DFT results

Crystal; Space group; Method; Result
C22H18Br2N2O8; C2/m; r2SCAN+rVV10; "Vzz(N) 2.79 ×10²¹ V/m²; EFG asymmetry parameter η at the N site 0.74; absolute value of the nuclear quadrupole coupling constant of nitrogen 1.38 MHz; highest zero-field quadrupole resonance frequency of the N nuclei 1.29 MHz; Vzz(Br) 74.4 ×10²¹ V/m²; EFG asymmetry parameter η at the Br site 0.06"
Chevrel phase CdMo₆Se₈; -; DFT-r2SCAN; "Vzz(Cd) -17.5 ×10²¹ V/m²; EFG asymmetry parameter η at the Cd site 0.00; Vzz(Mo) 2.01 ×10²¹ V/m²; EFG asymmetry parameter η at the Mo site 0.60; absolute value of the nuclear quadrupole coupling constant of molybdenum 1.07 MHz; highest zero-field quadrupole resonance frequency of the Mo nuclei 0.303 MHz"
C7H12N12O4S; P-1; r2SCAN+rVV10; "Vzz(S) -21.3 ×10²¹ V/m²; EFG asymmetry parameter η at the S site 0.47; absolute value of the nuclear quadrupole coupling constant of sulfur 35.8 MHz; highest zero-field quadrupole resonance frequency of the S nuclei 18.5 MHz"
Ag₃PS₃; C2/c; DFT-r2SCAN; "Vzz(P) -9.17 ×10²¹ V/m²; EFG asymmetry parameter η at the P site 0.07"
Y₃Cu₃Sb₄; I-43d; DFT-r2SCAN; "Vzz(Y) 3.68 ×10²¹ V/m²; EFG asymmetry parameter η at the Y site 0.00; Vzz(Cu) 0.39 ×10²¹ V/m²; EFG asymmetry parameter η at the Cu site 0.00; absolute value of the nuclear quadrupole coupling constant of copper 2.05 MHz; highest zero-field quadrupole resonance frequency of the Cu nuclei 1.03 MHz"
Ag3(PF6)F2; C222; r2SCAN+rVV10; "Vzz(P) -1.70 ×10²¹ V/m²; EFG asymmetry parameter η at the P site 0.11"
MoCr₂Si; Ama2; DFT-r2SCAN; "Vzz(Mo) 5.90 ×10²¹ V/m²; EFG asymmetry parameter η at the Mo site 0.58; absolute value of the nuclear quadrupole coupling constant of molybdenum 3.14 MHz; highest zero-field quadrupole resonance frequency of the Mo nuclei 0.889 MHz; Vzz(Si) 1.09 ×10²¹ V/m²; EFG asymmetry parameter η at the Si site 0.44"
FrHCl2; Immm; r2SCAN+rVV10; "Vzz(Fr) -5.38 ×10²¹ V/m²; EFG asymmetry parameter η at the Fr site 0.58; Vzz(H) 0.52 ×10²¹ V/m²; EFG asymmetry parameter η at the H site 0.17; absolute value of the nuclear quadrupole coupling constant of hydrogen 0.036 MHz; highest zero-field quadrupole resonance frequency of the H nuclei 0.029 MHz"
Fe₂MnGa; I4/mmm; DFT-r2SCAN; "Vzz(Ga) -0.90 ×10²¹ V/m²; EFG asymmetry parameter η at the Ga site 0.00; absolute value of the nuclear quadrupole coupling constant of gallium 3.72 MHz; highest zero-field quadrupole resonance frequency of the Ga nuclei 1.86 MHz"
CoNi₈Rh₄; C2/m; DFT-r2SCAN; "Vzz(Co) 1.60 ×10²¹ V/m²; EFG asymmetry parameter η at the Co site 0.74; absolute value of the nuclear quadrupole coupling constant of cobalt 16.3 MHz; highest zero-field quadrupole resonance frequency of the Co nuclei 3.29 MHz"
YAlH₆; R-3m; DFT-r2SCAN; "Vzz(H) 0.72 ×10²¹ V/m²; EFG asymmetry parameter η at the H site 0.73; absolute value of the nuclear quadrupole coupling constant of hydrogen 0.050 MHz; highest zero-field quadrupole resonance frequency of the H nuclei 0.046 MHz"
ordered Sr₀.₅Ca₀.₅Zn₂; F-43m; DFT-r2SCAN; "Vzz(Sr) 0.00 ×10²¹ V/m²; Vzz(Ca) 0.00 ×10²¹ V/m²; Vzz(Zn) 0.70 ×10²¹ V/m²; EFG asymmetry parameter η at the Zn site 0.00; absolute value of the nuclear quadrupole coupling constant of zinc 2.06 MHz; highest zero-field quadrupole resonance frequency of the Zn nuclei 0.619 MHz"
SrRh₂InGe; P4/nmm; DFT-r2SCAN; "Vzz(Sr) 2.77 ×10²¹ V/m²; EFG asymmetry parameter η at the Sr site 0.00; absolute value of the nuclear quadrupole coupling constant of strontium 20.4 MHz; highest zero-field quadrupole resonance frequency of the Sr nuclei 3.41 MHz; Vzz(In) -3.54 ×10²¹ V/m²; EFG asymmetry parameter η at the In site 0.00"
CH₃NH₃SnBr₃; Pm; r2SCAN+rVV10; "Vzz(N) 1.18 ×10²¹ V/m²; EFG asymmetry parameter η at the N site 0.23; absolute value of the nuclear quadrupole coupling constant of nitrogen 0.583 MHz; highest zero-field quadrupole resonance frequency of the N nuclei 0.471 MHz; Vzz(Sn) -3.28 ×10²¹ V/m²; EFG asymmetry parameter η at the Sn site 0.32"
ScZr₂Ni₉; R-3m; DFT-r2SCAN; "Vzz(Sc) 3.05 ×10²¹ V/m²; EFG asymmetry parameter η at the Sc site 0.00; absolute value of the nuclear quadrupole coupling constant of scandium 16.2 MHz; highest zero-field quadrupole resonance frequency of the Sc nuclei 3.48 MHz; Vzz(Zr) 1.85 ×10²¹ V/m²; EFG asymmetry parameter η at the Zr site 0.00"
Ti₈CoCu₃; P4/mmm; DFT-r2SCAN; "Vzz(Co) -0.38 ×10²¹ V/m²; EFG asymmetry parameter η at the Co site 0.00; absolute value of the nuclear quadrupole coupling constant of cobalt 3.90 MHz; highest zero-field quadrupole resonance frequency of the Co nuclei 0.835 MHz"
CsBi₂CuS₄; Cmc2₁; r2SCAN+rVV10; "Vzz(Cs) -5.48 ×10²¹ V/m²; EFG asymmetry parameter η at the Cs site 0.79; absolute value of the nuclear quadrupole coupling constant of cesium 0.455 MHz; highest zero-field quadrupole resonance frequency of the Cs nuclei 0.091 MHz; Vzz(Cu) 6.60 ×10²¹ V/m²; EFG asymmetry parameter η at the Cu site 0.73"
Ca₄N₂S; Cmcm; DFT-r2SCAN; "Vzz(N) -0.98 ×10²¹ V/m²; EFG asymmetry parameter η at the N site 0.45; absolute value of the nuclear quadrupole coupling constant of nitrogen 0.484 MHz; highest zero-field quadrupole resonance frequency of the N nuclei 0.417 MHz; Vzz(S) -2.96 ×10²¹ V/m²; EFG asymmetry parameter η at the S site 0.62"
LaYPdCu; Amm2; DFT-r2SCAN; "Vzz(Pd) 9.10 ×10²¹ V/m²; EFG asymmetry parameter η at the Pd site 0.12; absolute value of the nuclear quadrupole coupling constant of palladium 145 MHz; highest zero-field quadrupole resonance frequency of the Pd nuclei 43.4 MHz; Vzz(Cu) -4.74 ×10²¹ V/m²; EFG asymmetry parameter η at the Cu site 0.75"
Ni₈Si₂As; Immm; DFT-r2SCAN; "Vzz(Si) -0.63 ×10²¹ V/m²; EFG asymmetry parameter η at the Si site 0.70; Vzz(As) -2.91 ×10²¹ V/m²; EFG asymmetry parameter η at the As site 0.83; absolute value of the nuclear quadrupole coupling constant of arsenic 21.8 MHz; highest zero-field quadrupole resonance frequency of the As nuclei 12.1 MHz"
CrSiF₆; P-1; r2SCAN+U; "Vzz(Cr) -8.63 ×10²¹ V/m²; EFG asymmetry parameter η at the Cr site 0.02; absolute value of the nuclear quadrupole coupling constant of chromium 31.3 MHz; highest zero-field quadrupole resonance frequency of the Cr nuclei 15.7 MHz; Vzz(Si) -2.85 ×10²¹ V/m²; EFG asymmetry parameter η at the Si site 0.06"
Ta2PdPt; Cmmm; DFT-r2SCAN; "Vzz(Ta) 7.26 ×10²¹ V/m²; absolute value of the nuclear quadrupole coupling constant of tantalum 557 MHz; highest zero-field quadrupole resonance frequency of the Ta nuclei 118 MHz; Vzz(Pd) -4.82 ×10²¹ V/m²"
SrAu₄Sb; F-43m; DFT-r2SCAN; "Vzz(Sr) 0.00 ×10²¹ V/m²; Vzz(Sb) 0.00 ×10²¹ V/m²"
NaAtO₂F₂; Cmcm; DFT-r2SCAN; "Vzz(Na) -0.98 ×10²¹ V/m²; EFG asymmetry parameter η at the Na site 0.37; absolute value of the nuclear quadrupole coupling constant of sodium 2.46 MHz; highest zero-field quadrupole resonance frequency of the Na nuclei 1.26 MHz; Vzz(At) 119 ×10²¹ V/m²; EFG asymmetry parameter η at the At site 0.96"